First-principles data

| Compound | Symmetry | Case | Method | Remark | net magnetic moment μ [μ_B/atom] |
|---|---|---|---|---|---|
| Si$_2$TeSe$_2$ | Cc | - | r2SCAN+rVV10 | - | 0.0 |
| RbCu$_4$Br$_7$ | Pmn2$_1$ | - | r2SCAN+rVV10 | - | 0.2 |
| In$_3$Ti$_3$AlAs$_7$ | R3m | - | HSE06 | - | 0.1 |
| K$_2$ZrTe$_3$ | P2$_1$/c | - | r2SCAN | - | 0.0 |
| Mn$_5$FeGe$_3$ | P6$_3$/mcm | - | r2SCAN | the magnetic order is undecided | 0.0 |
| MnRhAl$_2$ | I4/mmm | - | PBEsol | - | 0.0 |
| Ti$_3$Cu$_2$O | P4$_1$32 | - | PBEsol | - | 0.0 |
| SnReF$_6$ | R$\bar{3}$ | on the lattice of PbReF6 | LDA | - | 0.4 |